crystal & space group & system & theory & remark & result \\
\hline
CoCuO$_{2}$Rb & R3m & - & r²SCAN+U & - & volume 14.2 Å³ per atom \\
Sn3Cd3S2Te4 & Pm & on the lattice of Sn3Ge3S2Te4 & r2SCAN meta-GGA & - & density of states within about 0.4 eV of the Fermi energy 0.168 states/eV per atom \\
CoFe$_{4}$MgO$_{8}$ & R3m & - & r²SCAN+U & - & stiffness matrix element C$_{11}$ 301 GPa; stiffness matrix element C$_{12}$ 132 GPa; stiffness matrix element C$_{13}$ 118 GPa; stiffness matrix element C$_{33}$ 301 GPa; stiffness matrix element C$_{44}$ 65.8 GPa; stiffness matrix element C$_{14}$ 18.4 GPa \\
Sc4AuC2S & P-6m2 & - & r2SCAN meta-GGA & - & Sc 3d partial density of states at the Fermi level per eV per Sc atom 0.41; Au 5d partial density of states at the Fermi level per eV per Au atom 0.034; C 2p partial density of states at the Fermi level per eV per C atom 0.056; S 3p partial density of states at the Fermi level per eV per S atom 0.017 \\
single-layer antimonene/VTe$_{2}$ interface & - & - & r²SCAN+rVV10 & - & work per unit area to rigidly separate the interface 0.234 J/m²; interfacial spacing 3.71 Å; contact work function 4.83 eV; sheet-induced vacuum level shift -0.144 eV \\
CrNO & C2/m & - & r²SCAN + spin-orbit coupling & - & local orbital moment on Cr with [1 0.75 −0.66] as the spin quantisation axis -0.023 μB; local orbital moment on Cr with [−0.09 1 0.22] as the spin quantisation axis -0.020 μB \\
Ga$_{2}$Pt$_{3}$Y & P6/mmm & - & r2SCAN meta-GGA & - & bare intraband plasma frequency ħω_p 5.90 eV; lowest bare plasma energy over all polarisations 3.69 eV; lowest volume plasmon energy E$_{p}$ 14.15 eV; −ε$_{1}$/ε$_{2}$ at 633 nm 0.04; percentage of solar radiation absorbed by an opaque slab 39 %; visible light transmittance of a 10 nm film 31 % \\
Cr$_{3}$O$_{8}$Sr$_{2}$ & P$\bar{1}$ & - & r²SCAN+U & without LO-TO splitting & highest phonon wavenumber at q = 0 (without LO–TO splitting) 692 cm⁻¹ \\